Within r²SCAN, Cu₅LaSn [P6₃/mmc] is found to have an energy of formation of -0.25 eV per atom.
Within HSE, CaMgPH [R-3m] is found to have an energy of formation of -0.88 eV per atom.
sodium zinc arsenate [I-4] was studied in r²SCAN+D4, where its energy of formation equals -1.70 eV per atom.
Within OFR2, defect chalcopyrite zinc gallium selenide is found to have an energy of formation of -0.69 eV per atom.
Within DFT-LDA, AlBInSb₃ [Cm] (remark: doubtful: it includes the strain energy of another functional's geometry) is found to have an energy of formation of 0.15 eV per atom.
In4GaAs2Sb3 [R3m] was studied in GGA-PBEsol, where its energy of formation equals -0.11 eV per atom.
Within r²SCAN+rVV10, CuPrSe₃Sr [Pnma] is found to have an energy of formation of -1.78 eV per atom.
Ag₁₁KO₁₆V₄ [Pbca] was studied in RPBE (remark: it relaxed far from the starting structure), where its energy of formation equals -1.15 eV per atom.
Within r²SCAN, FeNi₁₅V₄ [P4/mmm] is found to have an energy of formation of -0.15 eV per atom.
Within r²SCAN, BaMgIr [P4/nmm] is found to have an energy of formation of -0.25 eV per atom.
silicon phosphide [C2/m] was studied in r²SCAN+rVV10, where its energy of formation equals -0.17 eV per atom. Experimentally, SiP (Cmc21) has a formation enthalpy of -62 kJ/mol (298 K, relative to white phosphorus).
Hg₂IP [Pmma] was studied in HSE06+D3, where its energy of formation equals -0.16 eV per atom.